First-principles data

Within r2SCAN+U, CoYB5O10 in P2_1/c is found to have a mean Bader basin volume (Y) of 12.2 Å³, a mean Bader basin volume (Co) of 9.8 Å³, a mean Bader basin volume (B) of 1.3 Å³ and a mean Bader basin volume (O) of 12.3 Å³. TiInPSe5 in C2/m was studied in r2SCAN+rVV10, where its mean Bader basin volume (In) equals 31.4 Å³, its mean Bader basin volume (Ti) equals 9.8 Å³, its mean Bader basin volume (P) equals 14.8 Å³ and its mean Bader basin volume (Se) equals 31.9 Å³. Within DFT (r2SCAN), Ag2Mg5Sc4 in P2/m is found to have a mean Bader basin volume (Sc) of 16.3 Å³, a mean Bader basin volume (Mg) of 20.8 Å³ and a mean Bader basin volume (Ag) of 34.7 Å³. Ag3Cu4 in C2/m was studied in DFT (r2SCAN), where its mean Bader basin volume (Cu) equals 12.1 Å³ and its mean Bader basin volume (Ag) equals 16.6 Å³. Pd2Zr2Mg in P4/mbm was studied in DFT (r2SCAN), where its mean Bader basin volume (Mg) equals 8.2 Å³, its mean Bader basin volume (Zr) equals 16.2 Å³ and its mean Bader basin volume (Pd) equals 28.0 Å³. Within DFT (r2SCAN), CuPtMgSc in F-43m is found to have a mean Bader basin volume (Sc) of 10.4 Å³, a mean Bader basin volume (Mg) of 5.6 Å³, a mean Bader basin volume (Pt) of 30.2 Å³ and a mean Bader basin volume (Cu) of 19.2 Å³. Within DFT (r2SCAN), Fe2WGa in Fm-3m is found to have a mean Bader basin volume (Fe) of 11.6 Å³, a mean Bader basin volume (W) of 15.7 Å³ and a mean Bader basin volume (Ga) of 12.4 Å³. Sr2Bi4Sb in Fmmm was studied in r2SCAN+rVV10, where its mean Bader basin volume (Sr) equals 20.8 Å³, its mean Bader basin volume (Bi) equals 40.4 Å³ and its mean Bader basin volume (Sb) equals 34.4 Å³. SnLi2F6 in P4_2/mnm was studied in DFT (r2SCAN), where its mean Bader basin volume (Li) equals 3.0 Å³, its mean Bader basin volume (Sn) equals 9.2 Å³ and its mean Bader basin volume (F) equals 14.2 Å³. Within DFT (r2SCAN), Pt3SrGe in Cmcm is found to have a mean Bader basin volume (Sr) of 16.8 Å³, a mean Bader basin volume (Pt) of 22.0 Å³ and a mean Bader basin volume (Ge) of 14.0 Å³. Sc6MgIn5 in Immm was studied in DFT (r2SCAN), where its mean Bader basin volume (Sc) equals 13.9 Å³, its mean Bader basin volume (Mg) equals 10.2 Å³ and its mean Bader basin volume (In) equals 34.8 Å³. Ce2Ba2O5 in C2/m was studied in r2SCAN+U, where its mean Bader basin volume (Ba) equals 24.9 Å³, its mean Bader basin volume (Ce) equals 19.1 Å³ and its mean Bader basin volume (O) equals 17.0 Å³. C16H10AgF6N4O2Sb in P-1 was studied in r2SCAN+rVV10, where its mean Bader basin volume (F) equals 16.2 Å³. Within r2SCAN+rVV10, TaRbH2Cl8 in P-1 is found to have a mean Bader basin volume (Rb) of 28.9 Å³, a mean Bader basin volume (Ta) of 10.7 Å³, a mean Bader basin volume (H) of 3.7 Å³ and a mean Bader basin volume (Cl) of 31.6 Å³. Within r2SCAN+rVV10, La3GaO in Pm-3m is found to have a mean Bader basin volume (La) of 25.3 Å³, a mean Bader basin volume (Ga) of 36.5 Å³ and a mean Bader basin volume (O) of 11.7 Å³. Within DFT (r2SCAN), Ag3ZnAl6 in P-3m1 is found to have a mean Bader basin volume (Ag) of 19.5 Å³, a mean Bader basin volume (Zn) of 17.0 Å³ and a mean Bader basin volume (Al) of 14.4 Å³. ZnGdCsSe3 in Cmcm was studied in r2SCAN+rVV10, where its mean Bader basin volume (Cs) equals 37.6 Å³, its mean Bader basin volume (Gd) equals 17.1 Å³, its mean Bader basin volume (Zn) equals 14.4 Å³ and its mean Bader basin volume (Se) equals 37.1 Å³. Within DFT (r2SCAN), ScTi2Ga2 in P4/mbm is found to have a mean Bader basin volume (Sc) of 13.1 Å³, a mean Bader basin volume (Ti) of 14.3 Å³ and a mean Bader basin volume (Ga) of 23.5 Å³. Within DFT (r2SCAN), TlRuLa3 in P6_3/m is found to have a mean Bader basin volume (La) of 27.0 Å³, a mean Bader basin volume (Ru) of 24.6 Å³ and a mean Bader basin volume (Tl) of 46.3 Å³. Ag2RbF3 in Pmmn was studied in DFT (r2SCAN), where its mean Bader basin volume (Rb) equals 23.1 Å³, its mean Bader basin volume (Ag) equals 19.6 Å³ and its mean Bader basin volume (F) equals 13.7 Å³. Ru5Zr3B2 in P4/mbm was studied in DFT (r2SCAN), where its mean Bader basin volume (Zr) equals 12.6 Å³, its mean Bader basin volume (Ru) equals 17.5 Å³ and its mean Bader basin volume (B) equals 8.0 Å³. IrNaRb3O6 in R-3c was studied in DFT (r2SCAN), where its mean Bader basin volume (Rb) equals 25.4 Å³, its mean Bader basin volume (Na) equals 9.0 Å³, its mean Bader basin volume (Ir) equals 9.5 Å³ and its mean Bader basin volume (O) equals 16.1 Å³. Within DFT (r2SCAN), PtCuAl2 in Fm-3m is found to have a mean Bader basin volume (Pt) of 28.8 Å³, a mean Bader basin volume (Cu) of 14.3 Å³ and a mean Bader basin volume (Al) of 5.8 Å³. Nb2GaS4 in Imm2 was studied in DFT (r2SCAN), where its mean Bader basin volume (Ga) equals 21.6 Å³, its mean Bader basin volume (Nb) equals 13.0 Å³ and its mean Bader basin volume (S) equals 23.8 Å³.